DFT results

Task: estimate the r2SCAN+U result for CoCa2SbO6 [P2_1/c].
Answer: rms displacement of Ca along the a axis at 298 K 0.080 Å, rms displacement of Ca along the b axis at 298 K 0.079 Å, root-mean-square displacement of calcium along the c axis at 298 K 0.082 Å, rms displacement of Co along the a axis at 298 K 0.065 Å, rms displacement of Co along the b axis at 298 K 0.062 Å and root-mean-square displacement of cobalt along the c axis at 298 K 0.064 Å

Task: estimate the r²SCAN result for TiPt6Sb [R-3m].
Answer: ΔH_f -0.52 eV/atom

Task: estimate the r2SCAN+rVV10 with HSE06 band edges result for chlorine substituting for oxygen in K3OI [Pm-3m] (remark: further charges may be stable).
Answer: (+1/0) charge transition level above the VBM 2.30 eV and donor ionization energy (+1/0) 0.08 eV

Q: What does r²SCAN give for anti-K2NiF4-type Ca4As2O?
A: The shear modulus of elasticity is 46 GPa and the Young modulus is 111 GPa.

Q: What does r2SCAN+rVV10 give for Cd3Tl2Te4 [Pm] (nonmagnetic calculation)?
A: The ΔH_f is -0.43 eV/atom.

Task: estimate the r²SCAN result for wurtz-stannite Cu2MgSiSe4 (shear strain of +6.75% between the [010] and [100] directions).
Answer: softest optical mode frequency at q = 0 (negative if unstable) 45.54 cm^-1

Q: What does r²SCAN give for Sc2MgZrC [P4/mmm]?
A: The imaginary part of the interband dielectric function at 0.5 eV is 28, the imaginary part of the interband dielectric function at 0.75 eV is 22, the imaginary part of the interband dielectric function at 1 eV is 19, the imaginary part of the interband dielectric function at 1.25 eV is 18, the imaginary part of the interband dielectric function at 1.5 eV is 17 and the imaginary part of the interband dielectric function at 2 eV is 16.

Task: estimate the r²SCAN result for Zr15Lu16PO55N [Pm].
Answer: ΔH_f -3.60 eV/atom

Q: What does r2SCAN+rVV10 give for C12H11IN2O [P-1]?
A: The I quadrupolar coupling constant C_Q (absolute value) is 1776 MHz and the highest ν_NQR(I) is 532 MHz.

Q: What does r2SCAN+rVV10 give for CaPb2SnSe4 [P2/m]?
A: The mean atomic volume is 27.8 Å³/atom.

Task: estimate the r2SCAN+DMFT at 600 K with a fixed double counting result for Fe5Te4 [P4mm] (double counting: fixed, bands: r2scan, kelvin: 600).
Answer: resistivity change with the assumed scattering rate scaled by 0.1 1 %, thermoelectric power factor S²σ of the paramagnetic phase at 600 K from DMFT 0.7 μW/(cm K²) and electronic thermal conductivity κ_e in the paramagnetic state at 600 K from DMFT 4.2 W m⁻¹ K⁻¹

Q: What does r²SCAN give for GaAu5Eu [I-4m2]?
A: The Bader volume averaged over Eu sites is 18.2 Å3, the Bader volume averaged over Au sites is 20.9 Å3 and the Bader volume averaged over Ga sites is 13.9 Å3.

Q: What does LDA give for HgCd3SeTe3 [R3m]?
A: The bulk elastic modulus is 47 GPa.

Q: What does r²SCAN give for SnGaPd4Ba2 [P-3m1]?
A: The bulk elastic modulus is 59 GPa.

Task: estimate the r2SCAN+rVV10 result for TiN(100) (Fm-3m) covered by MoP(10-11) (P-6m2).
Answer: work of separation 2.25 J/m2, shortest interatomic distance across the interface 2.19 Å and ΔΦ (MoP relative to TiN) 1.38 eV

Task: estimate the PET-OMAD-S (machine-learned potential) result for Sn2PtZrS8 [C2/m].
Answer: Voigt–Reuss–Hill shear modulus 23.30 GPa, VRH Young's modulus 57.99 GPa, Poisson's ratio from the Hill-averaged bulk and shear moduli 0.244, v_L (polycrystal) 3.756 km s⁻¹, S-wave velocity of the polycrystalline material 2.184 km s⁻¹ and Debye characteristic temperature from elastic data 257.1 K

Task: estimate the r2SCAN+U result for MnSb2O6 [P-31m] (at 600 K).
Answer: lattice thermal conductivity κ_L 4.9 W m⁻¹ K⁻¹, phonon thermal conductivity of the isotopically pure crystal 4.9 W m⁻¹ K⁻¹, phonon thermal conductivity κ_ph in grains of size 100 nm 3.8 W m⁻¹ K⁻¹, phononic thermal diffusivity 1.6 mm²/s, C_V/V 3.11 MJ/(m³ K) and heat-capacity-weighted mean anharmonic linewidth relative to frequency (%) 2.7

Task: estimate the HSE06 result for PtLi2K2O4 [C2/m] (+0.5% [001] uniaxial strain).
Answer: softest optical mode frequency at q = 0 (negative if unstable) 85.60 cm^-1

Task: estimate the r2SCAN+rVV10 result for Ga2SrBa2As4 [C2/m].
Answer: rms displacement of Ga along the a axis at 298 K 0.100 Å, rms displacement of Ga along the b axis at 298 K 0.101 Å, root-mean-square displacement of gallium along the c axis at 298 K 0.110 Å, rms displacement of As along the a axis at 298 K 0.100 Å, rms displacement of As along the b axis at 298 K 0.098 Å and root-mean-square displacement of arsenic along the c axis at 298 K 0.105 Å

Task: estimate the r²SCAN result for MgLi3Na3Cl8 [R-3m].
Answer: 3p orbital population per Cl atom (occupied states) 5.8 and occupied Cl 3p band center relative to the valence band maximum -1.07 eV

Task: estimate the r²SCAN result for ZrAl2N3 [Immm].
Answer: ρ_calc 5.28 g/cm³, energy above the convex hull of competing phases 411 meV atom⁻¹, cohesive energy (E_coh) 5.87 eV/atom and electronic density of states at the Fermi level N(E_F) 0.14 per eV per atom

Task: estimate the r2SCAN+rVV10 result for ULaCs2Se4 [P2/m].
Answer: local magnetic moment on U 2.69 Bohr magnetons

Task: estimate the r²SCAN result for CaAl2O7B2 [R-3c] (temp. 300 K).
Answer: phonon frequency at 50% of cumulative κ_lat (grain size 100 nm) 120 cm^-1 and phonon frequency at 90% of cumulative κ_lat (grain size 100 nm) 300 cm^-1

Task: estimate the r²SCAN result for GaAu6Pd2 [P-1].
Answer: calculated band gap in the presence of spin-orbit coupling 0.00 eV

Task: estimate the HSE06 result for SnInNb4C2 [P-6m2].
Answer: elastic stiffness coefficient c33 286.6 GPa, elastic stiffness coefficient c44 111.4 GPa, Poisson's ratio from the Hill-averaged bulk and shear moduli 0.257, v_L (polycrystal) 6.099 km s⁻¹, S-wave velocity of the polycrystalline material 3.488 km s⁻¹ and Debye characteristic temperature from elastic data 461.4 K

Q: What does r²SCAN give for Nb3Sb2S6 [P6_3/mcm]?
A: The 4d orbital population per Nb atom (occupied states) is 4.2, the 5s orbital population per Sb atom (occupied states) is 1.9, the barycentre of the filled part of the Sb 5s band referenced to the Fermi energy is -8.82 eV, the 5p orbital population per Sb atom (occupied states) is 2.8, the barycentre of the filled part of the Sb 5p band referenced to the Fermi energy is -2.81 eV and the 3p orbital population per S atom (occupied states) is 4.4.

Task: estimate the r²SCAN result for HfCe2Se5 [Pnma].
Answer: mean atomic volume 24.7 Å³/atom

Q: What does Boltzmann transport at a constant relaxation time (r2SCAN's bands fitted to HSE06's, with spin-orbit coupling) give for BiSb3Te6 [R-3m] (temperature: 600, bands: hse06, doping: 19)?
A: The CRTA Seebeck coefficient α at 600 K for 10¹⁹ cm⁻³ electron doping is -67 uV/K, the conductivity effective mass m*_c for 10¹⁹ cm⁻³ n-type doping at 600 K is 0.21 m_e, the n-type complexity factor N_v*K* at 600 K and n = 10¹⁹ cm⁻³ is 3.6, the maximum n-type power factor at 600 K (τ = 10 fs) is 15.0 μW/(cm K²), the doping-optimised n-type power factor along the most favourable axis at 600 K for a 10 fs scattering time is 27.3 μW/(cm K²) and the n-type power factor anisotropy at 600 K (best-axis peak over worst-axis value at the same doping) is 1.4.

Task: estimate the r²SCAN result for Al2Au2Sc [P4/nmm].
Answer: DOS(E_F) 0.46 per eV per atom

Task: estimate the r²SCAN result for Ga5AgY6 [Cmmm].
Answer: DOS(E_F) 0.45 per eV per atom

Task: estimate the r²SCAN result for Ni4MgCa2As3 [P-4m2].
Answer: NN Ni–As separation 2.30 Å, NN Mg–Ni separation 2.47 Å and NN Ca–As separation 3.05 Å

Q: What does r²SCAN give for PrP3O9 [C222_1]?
A: The frequency of the strongest IR mode is 1280 cm^-1, the intensity of the strongest IR band is 1635 km/mol, the total infrared intensity is 10617 km/mol and the highest polar longitudinal optical phonon frequency is 1363 cm^-1.